DFT results

r2SCAN run on Au5Sn with Pt on 6 of 20 Au sites (remark: it fails the test of stability) finished: volume change on forming from the elements = -4.73 %, heat of formation = -0.0905 eV/atom, energy above competing phases = 0.15 eV/atom
r2SCAN run on Ni3Ga4 with Ag on 11 of 24 Ni sites and Zn on 16 of 32 Ga sites (remark: it fails the test of stability) finished: volume change on forming from the elements = -4.91 %, heat of formation = -0.169 eV/atom, energy above competing phases = 0.083 eV/atom
r2SCAN run on Pd20Sb7 finished: volume change on forming from the elements = -13.8 %, heat of formation = -1169 kJ/mol, energy above competing phases = -30 kJ/mol, Young's modulus = 85.3 GPa, bulk modulus = 152 GPa, shear modulus = 30 GPa
r2SCAN run on Cu3Sn with Ag on 15 of 30 Cu sites and Pb on 2 of 10 Sn sites (remark: it fails the test of stability) finished: volume change on forming from the elements = -5.67 %, heat of formation = 0.0470 eV/atom, energy above competing phases = 0.067 eV/atom
r2SCAN run on Cu4Al with 6/16 substitution of Cu atoms by Ag and 1/4 substitution of Al atoms by Sn finished: volume change on forming from the elements = -2.57 %, heat of formation = -0.0504 eV/atom, energy above competing phases = 0.076 eV/atom
r2SCAN run on Cu9Al4 with Pb on 8 of 16 Al sites (remark: it fails the test of stability) finished: volume change on forming from the elements = -3.60 %, heat of formation = 0.0194 eV/atom, energy above competing phases = 0.15 eV/atom
r2SCAN run on Ag3Sn with 4/18 substitution of Ag atoms by Ni and 1/6 substitution of Sn atoms by Bi (remark: it fails the test of stability) finished: volume change on forming from the elements = -7.68 %, heat of formation = 0.0246 eV/atom, energy above competing phases = 0.11 eV/atom
r2SCAN run on CuGa2 with Zn on 3 of 7 Cu sites and Al on 7 of 14 Ga sites (remark: it fails the test of stability) finished: volume change on forming from the elements = 0.0671 %, heat of formation = -0.0294 eV/atom, energy above competing phases = 0.062 eV/atom
r2SCAN run on PtGa2 with 3 of 14 Ga atoms replaced by Al finished: volume change on forming from the elements = -0.476 %, heat of formation = -0.707 eV/atom, energy above competing phases = 0.00092 eV/atom
r2SCAN run on Cu5Sn4 with Co on 3 of 15 Cu sites and Bi on 5 of 12 Sn sites (remark: it fails the test of stability) finished: volume change on forming from the elements = -10.4 %, heat of formation = 0.0687 eV/atom, energy above competing phases = 0.095 eV/atom
r2SCAN run on Cu3Sn with 6/30 substitution of Cu atoms by Ag and 4/10 substitution of Sn atoms by In finished: volume change on forming from the elements = -8.01 %, heat of formation = 0.0121 eV/atom, energy above competing phases = 0.045 eV/atom
r2SCAN run on Au8Al3 with 16 of 32 Au atoms replaced by Pd finished: volume change on forming from the elements = -3.14 %, heat of formation = -0.5322 eV/atom, energy above competing phases = 0.0359 eV/atom
r2SCAN run on CuSn with Co on 1 of 10 Cu sites and In on 5 of 10 Sn sites finished: volume change on forming from the elements = -4.09 %, heat of formation = -0.0145 eV/atom, energy above competing phases = 0.023 eV/atom
r2SCAN run on FeSn2 with 4/8 substitution of Fe atoms by Ag and 8/16 substitution of Sn atoms by Sb (remark: it fails the test of stability) finished: volume change on forming from the elements = -8.98 %, heat of formation = 0.122 eV/atom, energy above competing phases = 0.15 eV/atom
r2SCAN run on Au3Zn with 10/24 substitution of Au atoms by Ag and 2/8 substitution of Zn atoms by Bi (remark: it fails the test of stability) finished: volume change on forming from the elements = -1.42 %, heat of formation = -0.0884 eV/atom, energy above competing phases = 0.015 eV/atom
r2SCAN run on Ni3Sn2 with 6/12 substitution of Ni atoms by Pt and 2/8 substitution of Sn atoms by Bi (remark: it fails the test of stability) finished: volume change on forming from the elements = -12.80 %, heat of formation = -0.3194 eV/atom, energy above competing phases = 0.0900 eV/atom
r2SCAN run on Pd8Sb3 crystal finished: volume change on forming from the elements = -14.1 %, heat of formation = -488 kJ/mol, energy above competing phases = -7.7 kJ/mol, Young's modulus = 98.0 GPa, bulk modulus = 146 GPa, shear modulus = 35 GPa
r2SCAN run on Cu3Sn with Fe on 6 of 30 Cu sites and Sb on 1 of 10 Sn sites finished: volume change on forming from the elements = -9.82 %, heat of formation = 0.0269 eV/atom, energy above competing phases = 0.0503 eV/atom
r2SCAN run on Co2Al5 finished: volume change on forming from the elements = -6.42 %, heat of formation = -281.4 kJ/mol, energy above competing phases = -30.8 kJ/mol, Young's modulus = 232 GPa, bulk modulus = 139 GPa, shear modulus = 95 GPa
r2SCAN run on Ni3Al with 7 of 15 Ni atoms replaced by Cu finished: volume change on forming from the elements = -6.80 %, heat of formation = -0.351 eV/atom, energy above competing phases = 0.019 eV/atom
r2SCAN run on Ni3In with 1 of 6 In atoms replaced by Zn finished: volume change on forming from the elements = -11.1 %, heat of formation = -0.0542 eV/atom, energy above competing phases = 0.060 eV/atom
r2SCAN run on CoSn2 with 8 of 16 Sn atoms replaced by Sb (remark: it fails the test of stability) finished: volume change on forming from the elements = -20.1 %, heat of formation = 0.143 eV/atom, energy above competing phases = 0.22 eV/atom
r2SCAN run on NiIn with 4/12 substitution of Ni atoms by Cu and 5/12 substitution of In atoms by Zn (remark: it fails the test of stability) finished: volume change on forming from the elements = -0.331 %, heat of formation = -0.140 eV/atom, energy above competing phases = 0.054 eV/atom
r2SCAN run on CoAl crystal finished: volume change on forming from the elements = -15.1 %, heat of formation = -104.4 kJ/mol, energy above competing phases = -48 kJ/mol, Young's modulus = 284 GPa, bulk modulus = 195 GPa, shear modulus = 113 GPa